Computed values

In₇Te₁₀ [R32] / r²SCAN with spin–orbit coupling (remark: The undoped crystal's own electrons and holes change the coefficient by 10 μV/K or more up to 10¹⁸ per cm³ at 900 K, and the second set's often at heavier doping and lower temperature too. Those values hang on the gap, and on giving electrons and holes the same relaxation time. r2SCAN usually makes a gap too narrow. In the DFT code and without spin-orbit coupling, HSE06 gives these bands a gap of 1.72 eV) / undoped Seebeck coefficient at 600 K -346 μV K⁻¹ / undoped Seebeck coefficient at 900 K -226 μV K⁻¹
In₂Bi₂Se₅ [P3̄m1] / HSE06 with spin–orbit coupling / a-axis Seebeck coefficient αa (undoped, T = 300 K) 12 μV K⁻¹ / a-axis Seebeck coefficient αa (undoped, T = 600 K) 18 μV K⁻¹ / a-axis Seebeck coefficient αa (undoped, T = 900 K) 17 μV K⁻¹ / undoped thermopower at 600 K with ∇T along c -14 μV K⁻¹ / undoped thermopower at 900 K with ∇T along c -34 μV K⁻¹
Ga₂SiTe [I4̄2d] / HSE06 with spin–orbit coupling / undoped Seebeck coefficient at 900 K -117 μV K⁻¹
ordered HgTe₀.₅Se₀.₂₅S₀.₂₅ [I4̄2m] / HSE06 with spin–orbit coupling / undoped Seebeck coefficient at 300 K -44 μV K⁻¹ / undoped Seebeck coefficient at 600 K -54 μV K⁻¹ / undoped Seebeck coefficient at 900 K -51 μV K⁻¹
SnCdCu₂SeS₃ [Cm] / r²SCAN with spin–orbit coupling (remark: The undoped crystal's own electrons and holes change the coefficient by 10 μV/K or more up to 10¹⁸ per cm³ at 300 K, up to 10¹⁹ at 600 K and up to 10²⁰ at 900 K, and the second set's often at heavier doping and lower temperature too. Those values, of which some even have their sign reversed, hang on the gap, and on giving electrons and holes the same relaxation time. r2SCAN usually makes a gap too narrow. HSE06 gives these bands a gap of 0.97 eV) / undoped Seebeck coefficient at 300 K -278 μV K⁻¹ / undoped Seebeck coefficient at 600 K -128 μV K⁻¹ / undoped Seebeck coefficient at 900 K -87 μV K⁻¹
Bi₄As₂S₃ [P3̄m1] / r²SCAN with spin–orbit coupling (remark: The undoped crystal's own electrons and holes change the coefficient by 10 μV/K or more up to 10¹⁹ per cm³ at 300 K, up to 10²⁰ at 600 K and up to 10²⁰ at 900 K, and the second set's often at heavier doping and lower temperature too. Those values hang on the gap, and on giving electrons and holes the same relaxation time. r2SCAN usually makes a gap too narrow. HSE06 gives these bands a gap of 0.10 eV) / undoped Seebeck coefficient at 300 K 49 μV K⁻¹
GaSrBaGeN [P2₁/m] / r²SCAN with spin–orbit coupling (remark: The undoped crystal's own electrons and holes change the coefficient by 10 μV/K or more up to 10¹⁹ per cm³ at 300 K, up to 10²⁰ at 600 K and up to 10²⁰ at 900 K, and the second set's often at heavier doping and lower temperature too. Those values hang on the gap, and on giving electrons and holes the same relaxation time. r2SCAN usually makes a gap too narrow. HSE06 gives these bands a gap of 0.37 eV) / undoped Seebeck coefficient at 300 K 123 μV K⁻¹ / undoped Seebeck coefficient at 600 K 89 μV K⁻¹ / undoped Seebeck coefficient at 900 K 72 μV K⁻¹
V₂O₅ [C2/m] / r²SCAN with spin–orbit coupling / undoped Seebeck coefficient at 900 K 238 μV K⁻¹
PdCs₂I₂Cl₄ [I4/mmm] / r²SCAN with spin–orbit coupling (remark: The undoped crystal's own electrons and holes change the coefficient by 10 μV/K or more up to 10¹⁸ per cm³ at 600 K and up to 10¹⁹ at 900 K, and the second set's often at heavier doping and lower temperature too. Those values, of which some even have their sign reversed, hang on the gap, and on giving electrons and holes the same relaxation time. r2SCAN usually makes a gap too narrow. HSE06 gives these bands a gap of 1.30 eV) / a-axis Seebeck coefficient αa (undoped, T = 600 K) 221 μV K⁻¹ / a-axis Seebeck coefficient αa (undoped, T = 900 K) 180 μV K⁻¹ / undoped thermopower at 600 K with ∇T along c -642 μV K⁻¹ / undoped thermopower at 900 K with ∇T along c -467 μV K⁻¹
SnCdSbAs [Cc] / r²SCAN with spin–orbit coupling (remark: The undoped crystal's own electrons and holes change the coefficient by 10 μV/K or more up to 10¹⁹ per cm³ at 300 K, up to 10¹⁹ at 600 K and up to 10²⁰ at 900 K, and the second set's often at heavier doping and lower temperature too. Those values, of which some even have their sign reversed, hang on the gap, and on giving electrons and holes the same relaxation time. r2SCAN usually makes a gap too narrow. HSE06 gives these bands a gap of 0.09 eV) / thermopower S (undoped, best-conducting direction, 300 K) -69 μV K⁻¹ / thermopower S (undoped, best-conducting direction, 600 K) -51 μV K⁻¹ / thermopower S (undoped, best-conducting direction, 900 K) -48 μV K⁻¹ / intrinsic S at T = 300 K along the principal axis with the second-largest σ -71 μV K⁻¹ / intrinsic S at T = 600 K along the principal axis with the second-largest σ -62 μV K⁻¹ / intrinsic S at T = 900 K along the principal axis with the second-largest σ -65 μV K⁻¹
K5Te3 [I4/m] / HSE06 with spin–orbit coupling / a-axis Seebeck coefficient αa (undoped, T = 600 K) 834 μV K⁻¹ / a-axis Seebeck coefficient αa (undoped, T = 900 K) 627 μV K⁻¹ / undoped thermopower at 600 K with ∇T along c -648 μV K⁻¹ / undoped thermopower at 900 K with ∇T along c -437 μV K⁻¹
YAsTe [Pnma] / HSE06 with spin–orbit coupling / undoped Seebeck coefficient at 600 K -24 μV K⁻¹ / undoped Seebeck coefficient at 900 K -42 μV K⁻¹
TiCu₂S₃ [C2/m] / r²SCAN with spin–orbit coupling (remark: The undoped crystal's own electrons and holes change the coefficient by 10 μV/K or more up to 10¹⁹ per cm³ at 600 K and up to 10²⁰ at 900 K, and the second set's often at heavier doping and lower temperature too. Those values hang on the gap, and on giving electrons and holes the same relaxation time. r2SCAN usually makes a gap too narrow) / thermopower S (undoped, best-conducting direction, 600 K) -58 μV K⁻¹ / intrinsic S at T = 300 K along the principal axis with the second-largest σ 188 μV K⁻¹
CaPtGe2 [Immm] / HSE06 with spin–orbit coupling / a-axis Seebeck coefficient αa (undoped, T = 300 K) 0 μV K⁻¹ / a-axis Seebeck coefficient αa (undoped, T = 600 K) 0 μV K⁻¹ / a-axis Seebeck coefficient αa (undoped, T = 900 K) 0 μV K⁻¹ / intrinsic Seebeck coefficient along the b axis at 300 K -7 μV K⁻¹ / intrinsic Seebeck coefficient along the b axis at 600 K -13 μV K⁻¹ / intrinsic Seebeck coefficient along the b axis at 900 K -15 μV K⁻¹
PbS [Pnma] / HSE06 with spin–orbit coupling / undoped Seebeck coefficient at 900 K -101 μV K⁻¹
HgCdTe2 [P-4m2] / HSE06 with spin–orbit coupling / a-axis Seebeck coefficient αa (undoped, T = 300 K) -590 μV K⁻¹ / a-axis Seebeck coefficient αa (undoped, T = 600 K) -286 μV K⁻¹ / a-axis Seebeck coefficient αa (undoped, T = 900 K) -188 μV K⁻¹ / undoped thermopower at 300 K with ∇T along c -586 μV K⁻¹ / undoped thermopower at 600 K with ∇T along c -284 μV K⁻¹ / undoped thermopower at 900 K with ∇T along c -186 μV K⁻¹
MgCaSrP₂ [Cmc2₁] / r²SCAN with spin–orbit coupling / a-axis Seebeck coefficient αa (undoped, T = 900 K) -700 μV K⁻¹ / intrinsic Seebeck coefficient along the b axis at 900 K -297 μV K⁻¹ / undoped thermopower at 900 K with ∇T along c 330 μV K⁻¹
AgYSrS₃ [C2/m] / HSE06 with spin–orbit coupling / intrinsic S at T = 900 K along the principal axis with the second-largest σ -371 μV K⁻¹ / intrinsic thermopower along the third most conductive direction at 900 K -1019 μV K⁻¹
Al8SbAs7 [F-43m] / HSE06 with spin–orbit coupling / undoped Seebeck coefficient at 900 K -234 μV K⁻¹
SnCdAg₂Te₂Se₂ [Fmm2] / r²SCAN with spin–orbit coupling (remark: The undoped crystal's own electrons and holes change the coefficient by 10 μV/K or more up to 10¹⁹ per cm³ at 300 K, up to 10²⁰ at 600 K and up to 10²⁰ at 900 K, and the second set's often at heavier doping and lower temperature too. Those values, of which some even have their sign reversed, hang on the gap, and on giving electrons and holes the same relaxation time. r2SCAN usually makes a gap too narrow. HSE06 gives these bands a gap of 0.35 eV) / a-axis Seebeck coefficient αa (undoped, T = 300 K) 25 μV K⁻¹ / a-axis Seebeck coefficient αa (undoped, T = 600 K) 54 μV K⁻¹ / a-axis Seebeck coefficient αa (undoped, T = 900 K) 65 μV K⁻¹ / intrinsic Seebeck coefficient along the b axis at 300 K -113 μV K⁻¹ / intrinsic Seebeck coefficient along the b axis at 600 K -140 μV K⁻¹ / intrinsic Seebeck coefficient along the b axis at 900 K -162 μV K⁻¹
Cu₃Pt₉B₅ [P6̄2m] / r²SCAN with spin–orbit coupling (remark: The undoped crystal's own electrons and holes change the coefficient by 10 μV/K or more up to 10²¹ per cm³ at 300 K, up to 10²¹ at 600 K and up to 10²¹ at 900 K, and the second set's often at heavier doping and lower temperature too. Those values, of which some even have their sign reversed, hang on the overlap, and on giving electrons and holes the same relaxation time. r2SCAN can close a real gap. HSE06 gives these bands no gap) / a-axis Seebeck coefficient αa (undoped, T = 300 K) -11 μV K⁻¹ / a-axis Seebeck coefficient αa (undoped, T = 600 K) -22 μV K⁻¹ / a-axis Seebeck coefficient αa (undoped, T = 900 K) -31 μV K⁻¹ / undoped thermopower at 300 K with ∇T along c -12 μV K⁻¹ / undoped thermopower at 600 K with ∇T along c -20 μV K⁻¹ / undoped thermopower at 900 K with ∇T along c -24 μV K⁻¹
BiMgK [P4/nmm] / HSE06 with spin–orbit coupling / a-axis Seebeck coefficient αa (undoped, T = 600 K) -166 μV K⁻¹ / a-axis Seebeck coefficient αa (undoped, T = 900 K) -119 μV K⁻¹ / undoped thermopower at 900 K with ∇T along c -324 μV K⁻¹
TaO₂ [I4₁/a] / HSE06 with spin–orbit coupling / undoped Seebeck coefficient at 600 K -704 μV K⁻¹ / undoped Seebeck coefficient at 900 K -518 μV K⁻¹
Cr₂Ag₂O₇ [P1̄] / r²SCAN with spin–orbit coupling (remark: The undoped crystal's own electrons and holes change the coefficient by 10 μV/K or more up to 10¹⁸ per cm³ at 900 K, and the second set's often at heavier doping and lower temperature too. Those values hang on the gap, and on giving electrons and holes the same relaxation time. r2SCAN usually makes a gap too narrow. HSE06 gives these bands a gap of 2.42 eV) / undoped Seebeck coefficient at 900 K 83 μV K⁻¹